First-principles data

PBE0 run on α-Al2O3 [R-3c], vacancy of O next to a vacancy of O finished: binding energy (positive if they attract) (v_O(+2) + v_O(+2) → v_O–v_O(+4)) = -0.68 eV, binding energy (positive if they attract) (v_O(+1) + v_O(+1) → v_O–v_O(+2)) = 0.32 eV, binding energy (positive if they attract) (v_O(0) + v_O(+1) → v_O–v_O(+1)) = 0.62 eV, binding energy (positive if they attract) (v_O(0) + v_O(0) → v_O–v_O(0)) = 0.36 eV, binding energy (positive if they attract) (v_O(-1) + v_O(0) → v_O–v_O(-1)) = 1.17 eV, binding energy (positive if they attract) (v_O(-2) + v_O(0) → v_O–v_O(-2)) = 1.53 eV